Computed values

When PdPtSi [P-62m] is calculated with r2SCAN meta-GGA, the unit cell volume (Z = 3) is 129.6 Å³ and the volume per atom is 14.40 Å³.
When Li3Sc2AlAs3I3 [P31m] is calculated with DFT (PBE), the unit cell volume is 300.8 Å³ and the number of formula units Z is 1.
When NbMoS2Se2 [Pm] is calculated with GFN1-xTB (tight binding), the unit-cell volume is 210.9 Å³, the number of formula units Z is 2 and the volume per atom is 17.58 Å³.
We ran B3LYP on Rb2Zn3(SeO3)4 [P21/c] and found that its volume of the unit cell is 1604 Å³, its number of atoms in the cell is 84 and its volume per atom is 19.10 Å³.
When Y2Pt2S7 [Fd-3m] is calculated with r2SCAN meta-GGA, the unit cell volume (88 atoms) is 1803 Å³.
When NaMg2AlSe4 [I-42m] is calculated with HSE06 hybrid DFT, the conventional cell volume (16 atoms) is 421.9 Å³ and the volume per atom is 26.37 Å³.
We ran r2SCAN+U on YMn2PaO8 [C2] and found that its volume of the conventional unit cell is 272.4 Å³ and its number of atoms in the cell is 24.
When ordered Si0.5Ge0.5Cl2 [Pmn2_1] is calculated with SCAN+rVV10, the unit cell volume is 332.4 Å³, the number of atoms in the cell is 12 and the volume per atom is 27.70 Å³.
We ran DFT (PBEsol) on Cu2Al2TeSeS2 [P1] and found that its volume of the unit cell is 166.2 Å³ and its number of formula units Z is 1.
When Pb7Bi4Se13 [C2/m] is calculated with revPBE+D3 (remark: D3 may have made this false), the unit cell volume (Z = 2) is 1398 Å³.
When Ba2ZnBi2 [Ibam] is calculated with DFT (PBEsol), the unit cell volume (Z = 4) is 727.8 Å³ and the volume per atom is 36.39 Å³.
We ran r2SCAN meta-GGA on FeCo7 [Pmmm] and found that its cell volume V (8 atoms) is 87.52 Å³.